Formula, Symmetry, Method, Result
CoRb2Se2, Ibam, r²SCAN+rVV10, unit cell volume (20 atoms) 618.8 Å³
Ag2Cu3Se4, P-43m, DFT (PBEsol), unit cell volume (Z = 1) 189.2 Å³
Ga2MgSe2Te2, C2, DFT (PBEsol), unit cell volume 394.8 Å³; number of atoms in the cell 14
TiMoPt3Co3, P-4m2, DFT (PBEsol), unit cell volume (Z = 1) 105.0 Å³
IrO5W, Amm2, DFT (PBEsol), unit cell volume (Z = 2) 182.0 Å³
GaInMgSe2Te2, R3m, r²SCAN+rVV10, unit cell volume (hexagonal axes) 601.6 Å³; number of atoms in the cell 21; volume per atom 28.65 Å³
LaPd2Sb2Sr, P-3m1, DFT (PBEsol), unit cell volume (Z = 1) 153.3 Å³
hexagonal Si2U, -, MS-B86bl, unit cell volume 52.13 Å³; number of atoms in the cell 3
CuInPdTi, F-43m, MACE-MPA-0 (machine-learned potential), unit cell volume 258.2 Å³; number of formula units Z 4
F12Fe3Ir, R-3c, r²SCAN+U, unit cell volume (hexagonal axes) 1192 Å³; number of atoms in the cell 96
A15 SnV3, -, SevenNet-0 (machine-learned potential), unit cell volume 122.3 Å³; number of atoms in the cell 8
ordered K1.5Na0.5PuO3, C2/m, DFT (r2SCAN), unit cell volume 393.1 Å³; number of atoms in the cell 24; volume per atom 16.38 Å³